With DFT (r2SCAN), we obtain for MgSi(BO3)2 in R-3 (temperature: 300) a lattice thermal conductivity along [001] at 300 K obtained by solving the BTE with r2SCAN force constants of 16.72 W/m-K.